Calculated properties

compound  symmetry  system  functional  remark  result
MgS2Zn  R3m, rhombohedral  p-type transport  r²SCAN + SOC  -  thermopower at 600 K for a doping level of 1e+18 cm⁻³ 720 μV/K; thermopower at 600 K for a doping level of 1e+19 cm⁻³ 522 μV/K; thermopower at 600 K for a doping level of 1e+20 cm⁻³ 328 μV/K; thermopower at 600 K for a doping level of 1e+21 cm⁻³ 152 μV/K
FO4PU  Pnma, orthorhombic  -  r²SCAN+U  -  EFG V_zz (P) 2.18 ×10²¹ V/m²; EFG asymmetry parameter η at the P site 0.50; EFG V_zz (F) 6.37 ×10²¹ V/m²; EFG asymmetry parameter η at the F site 0.51
BaO4Ru  P2_1/c, monoclinic  -  DFT-HSE06  -  calculated largest eigenvalue gap in the neighborhood of the Fermi level 2.248 eV; calculated HOMO-LUMO gap 2.248 eV; maximum local spin moment 0.942 μB
CaLa2O6Pd  P2_1/c, monoclinic  p-type transport  r²SCAN + SOC  -  peak relaxation-time-normalized power factor at 300 K 11 ×10¹⁰ W/(m K² s); peak relaxation-time-normalized power factor at 600 K 14 ×10¹⁰ W/(m K² s); peak relaxation-time-normalized power factor at 900 K 14 ×10¹⁰ W/(m K² s)
AsSe3Si  R-3, rhombohedral  -  r²SCAN and r²SCAN+rVV10  -  high-frequency relative permittivity 8.34; ionic part of the relative permittivity 5.57; optical index n 2.89; birefringence magnitude 0.706; below-gap reflectance 0.236; electronic polarizability 21.9 Å³ per formula unit
ZrTiAsP  P-6m2  -  DFT-r2SCAN  -  atomic volume 18 Å³ per atom
C3H10N2O3  P2_1/c, monoclinic  -  r²SCAN+rVV10  -  energy above the hull (EAH) 64 meV/atom; cohesive energy (E_coh) 4.19 eV per atom; density ρ 1.52 g/cm3
Al10Au5Gd2Si2  I4/mmm, tetragonal  -  DFT-r2SCAN  -  EFG V_zz (Gd) 9.66 ×10²¹ V/m²; EFG asymmetry parameter η at the Gd site 0.00; absolute value of the nuclear quadrupole coupling constant of gadolinium 297 MHz; highest NQR transition frequency for Gd 148 MHz; EFG V_zz (Si) -2.15 ×10²¹ V/m²; EFG asymmetry parameter η at the Si site 0.00
trigonal Pr2O3(0001) with a Ni(111) overlayer  -  -  r²SCAN+rVV10  this method failed a lab check: work of separation  interfacial work of separation 1.42 J/m2
Ag2Al3Sr2  C2/m, monoclinic  -  DFT-r2SCAN  -  ε_1 at 633 nm -5.9; imaginary part of the dielectric function at 633 nm 18
As12Fe4Th  Im-3, cubic  -  DFT-r2SCAN  -  EFG V_zz (Th) 0.00 ×10²¹ V/m²; EFG V_zz (Fe) 1.99 ×10²¹ V/m²; EFG asymmetry parameter η at the Fe site 0.00; EFG V_zz (As) -14.8 ×10²¹ V/m²; EFG asymmetry parameter η at the As site 0.34; absolute value of the nuclear quadrupole coupling constant of arsenic 112 MHz
BaAg2GeTeS3  P1  -  r²SCAN+rVV10  -  EFG V_zz (Ba) 3.05 ×10²¹ V/m²; EFG asymmetry parameter η at the Ba site 0.99; absolute value of the nuclear quadrupole coupling constant of barium 17.4 MHz; highest NQR transition frequency for Ba 10.0 MHz; EFG V_zz (Ge) 2.04 ×10²¹ V/m²; EFG asymmetry parameter η at the Ge site 0.92